Simulation summary

LDA run on hexagonal HfS2 (hafnium disulfide) (space group #194) (remark: doubtful: it includes the strain energy of another functional's geometry) finished: formation energy = -1.48 eV/atom
r2SCAN run on tetragonal NTi3 (space group #136) finished: density = 4.71 g/cm³, cohesive energy = 5.80 eV/atom, states at Fermi level = 0.222 per eV per atom
r2SCAN run on rhombohedral O12UY6 (space group #148) finished: rms displacement along one axis at 298 K (Y) = 0.067 Å, rms displacement along one axis at 298 K (U) = 0.054 Å, rms displacement along one axis at 298 K (O) = 0.083 Å
r2SCAN with HSE06 band edges run on tetragonal Ge3O4 (space group #135), H_i finished: zero phonon line (electron capture at charge 0) = 1.67 eV, relaxation energy (electron capture at charge 0) = 0.96 eV, mean phonon energy (electron capture at charge 0) = 73 meV, lower bound on the Huang Rhys factor (electron capture at charge 0) = 13.2, classical barrier to nonradiative capture (electron capture at charge 0) = 0.13 eV, emission peak if radiative (electron capture at charge 0) = 0.71 eV
WC run on cubic H6IrNaSr (space group #216) finished: calculated smallest direct gap = 3.284 eV
r2SCAN+U run on cubic lanthanum manganite finished: magnetisation = 0.78 T, spin polarisation at Fermi level = 100 %
HSE06 run on hexagonal BrClHTm (space group #186) (remark: 4f levels left out) finished: calculated least direct gap = 5.07 eV
r2SCAN with HSE06 band edges run on YCo3O6 (space group C2/m), O vacancy, site 8j at 0.23 0.33 0.69 finished: zero phonon line (electron capture at charge +1) = 2.54 eV, relaxation energy (electron capture at charge +1) = 0.30 eV, mean phonon energy (electron capture at charge +1) = 54 meV, lower bound on the Huang Rhys factor (electron capture at charge +1) = 5.5, classical barrier to nonradiative capture (electron capture at charge +1) = 4.26 eV, emission peak if radiative (electron capture at charge +1) = 2.25 eV